LaEuPt2 (Amm2) by DFT-r2SCAN => size of the Eu NMR quadrupolar coupling CQ 25.8 MHz, highest nuclear quadrupole resonance frequency of europium 7.13 MHz
HfTi2Ta (P4/mmm) by DFT-r2SCAN => size of the Ti NMR quadrupolar coupling CQ 4.18 MHz, highest nuclear quadrupole resonance frequency of titanium 0.895 MHz, electric field gradient (EFG) Vzz at tantalum nuclei 12.1 ×10²¹ V/m², (Vxx − Vyy)/Vzz at the Ta site 0.00, size of the Ta NMR quadrupolar coupling CQ 924 MHz, highest nuclear quadrupole resonance frequency of tantalum 198 MHz
MgCrF6 (P312) by r2SCAN+U => size of the Cr NMR quadrupolar coupling CQ 37.4 MHz, highest nuclear quadrupole resonance frequency of chromium 18.7 MHz, electric field gradient (EFG) Vzz at fluorine nuclei 11.1 ×10²¹ V/m², (Vxx − Vyy)/Vzz at the F site 0.22
CaBiCr2O8 (F222) by r2SCAN+U => size of the Bi NMR quadrupolar coupling CQ 11.1 MHz, highest nuclear quadrupole resonance frequency of bismuth 1.81 MHz
CaPd6Bi (P4/mmm) by DFT-r2SCAN => size of the Bi NMR quadrupolar coupling CQ 45.0 MHz, highest nuclear quadrupole resonance frequency of bismuth 7.50 MHz
Ba2Ag4ZnGa3 (P-4m2) by DFT-r2SCAN => size of the Zn NMR quadrupolar coupling CQ 13.9 MHz, highest nuclear quadrupole resonance frequency of zinc 4.16 MHz
La3BeScS7 (P63) by DFT-r2SCAN => size of the Be NMR quadrupolar coupling CQ 0.066 MHz, highest nuclear quadrupole resonance frequency of beryllium 0.033 MHz, electric field gradient (EFG) Vzz at scandium nuclei -1.10 ×10²¹ V/m², (Vxx − Vyy)/Vzz at the Sc site 0.00, size of the Sc NMR quadrupolar coupling CQ 5.85 MHz, highest nuclear quadrupole resonance frequency of scandium 1.25 MHz
SrNiPN (P4/nmm) by DFT-r2SCAN => size of the Ni NMR quadrupolar coupling CQ 4.16 MHz, highest nuclear quadrupole resonance frequency of nickel 2.08 MHz, electric field gradient (EFG) Vzz at phosphorus nuclei -0.63 ×10²¹ V/m², (Vxx − Vyy)/Vzz at the P site 0.00, electric field gradient (EFG) Vzz at nitrogen nuclei 2.20 ×10²¹ V/m², (Vxx − Vyy)/Vzz at the N site 0.00
Zr3Al2N (P4132) by DFT-r2SCAN => size of the Al NMR quadrupolar coupling CQ 6.20 MHz, highest nuclear quadrupole resonance frequency of aluminum 1.86 MHz, electric field gradient (EFG) Vzz at nitrogen nuclei -0.51 ×10²¹ V/m², (Vxx − Vyy)/Vzz at the N site 0.00, size of the N NMR quadrupolar coupling CQ 0.250 MHz, highest nuclear quadrupole resonance frequency of nitrogen 0.188 MHz
KGeH3 (P21/m) by DFT-r2SCAN => size of the Ge NMR quadrupolar coupling CQ 69.0 MHz, highest nuclear quadrupole resonance frequency of germanium 11.5 MHz
C18H10Cl2N2O2 (P-1) by r2SCAN+rVV10 => size of the N NMR quadrupolar coupling CQ 2.94 MHz, highest nuclear quadrupole resonance frequency of nitrogen 2.55 MHz, electric field gradient (EFG) Vzz at chlorine nuclei 34.6 ×10²¹ V/m², (Vxx − Vyy)/Vzz at the Cl site 0.10, size of the Cl NMR quadrupolar coupling CQ 68.4 MHz, highest nuclear quadrupole resonance frequency of chlorine 34.3 MHz
ScCuAs2 (I4/mmm) by DFT-r2SCAN => size of the Cu NMR quadrupolar coupling CQ 5.02 MHz, highest nuclear quadrupole resonance frequency of copper 2.51 MHz
C15H9NO4S (P-1) by r2SCAN+rVV10 => size of the S NMR quadrupolar coupling CQ 29.1 MHz, highest nuclear quadrupole resonance frequency of sulfur 16.7 MHz
LaPt2Al3 (P6/mmm) by DFT-r2SCAN => size of the Al NMR quadrupolar coupling CQ 7.14 MHz, highest nuclear quadrupole resonance frequency of aluminum 2.07 MHz
MgPtSbO6 (P-31c) by DFT-r2SCAN => size of the Sb NMR quadrupolar coupling CQ 98.8 MHz, highest nuclear quadrupole resonance frequency of antimony 29.6 MHz, electric field gradient (EFG) Vzz at oxygen nuclei -10.4 ×10²¹ V/m², (Vxx − Vyy)/Vzz at the O site 0.68, size of the O NMR quadrupolar coupling CQ 6.42 MHz, highest nuclear quadrupole resonance frequency of oxygen 1.79 MHz
BaPtAuBiSb (P21/m) by r2SCAN+rVV10 => size of the Bi NMR quadrupolar coupling CQ 320 MHz, highest nuclear quadrupole resonance frequency of bismuth 53.3 MHz, electric field gradient (EFG) Vzz at antimony nuclei -3.48 ×10²¹ V/m², (Vxx − Vyy)/Vzz at the Sb site 0.02, size of the Sb NMR quadrupolar coupling CQ 45.7 MHz, highest nuclear quadrupole resonance frequency of antimony 13.7 MHz
MgHf2Ti (P4/mmm) by DFT-r2SCAN => size of the Hf NMR quadrupolar coupling CQ 260 MHz, highest nuclear quadrupole resonance frequency of hafnium 55.7 MHz, electric field gradient (EFG) Vzz at titanium nuclei -0.92 ×10²¹ V/m², (Vxx − Vyy)/Vzz at the Ti site 0.00, size of the Ti NMR quadrupolar coupling CQ 5.50 MHz, highest nuclear quadrupole resonance frequency of titanium 1.18 MHz
Y5In2Ge (I4/mcm) by DFT-r2SCAN => size of the Ge NMR quadrupolar coupling CQ 10.0 MHz, highest nuclear quadrupole resonance frequency of germanium 1.67 MHz
SrPd3Bi3 (P63/m) by r2SCAN+rVV10 => size of the Pd NMR quadrupolar coupling CQ 132 MHz, highest nuclear quadrupole resonance frequency of palladium 36.9 MHz, electric field gradient (EFG) Vzz at bismuth nuclei -25.8 ×10²¹ V/m², (Vxx − Vyy)/Vzz at the Bi site 0.36, size of the Bi NMR quadrupolar coupling CQ 263 MHz, highest nuclear quadrupole resonance frequency of bismuth 43.4 MHz
SrInBi (P3m1) by r2SCAN+rVV10 => size of the In NMR quadrupolar coupling CQ 126 MHz, highest nuclear quadrupole resonance frequency of indium 21.0 MHz, electric field gradient (EFG) Vzz at bismuth nuclei -7.03 ×10²¹ V/m², (Vxx − Vyy)/Vzz at the Bi site 0.00, size of the Bi NMR quadrupolar coupling CQ 71.8 MHz, highest nuclear quadrupole resonance frequency of bismuth 12.0 MHz
BaPdH4 (Cmcm) by DFT-r2SCAN => size of the Pd NMR quadrupolar coupling CQ 82.5 MHz, highest nuclear quadrupole resonance frequency of palladium 22.9 MHz
Ni(BF4)F (C2/c) by r2SCAN+U => size of the B NMR quadrupolar coupling CQ 0.103 MHz, highest nuclear quadrupole resonance frequency of boron 0.059 MHz
BaCaRhGa (R3m) by r2SCAN+rVV10 => size of the Ga NMR quadrupolar coupling CQ 44.4 MHz, highest nuclear quadrupole resonance frequency of gallium 22.2 MHz
ScHfAg4 (P4/mmm) by DFT-r2SCAN => size of the Hf NMR quadrupolar coupling CQ 584 MHz, highest nuclear quadrupole resonance frequency of hafnium 125 MHz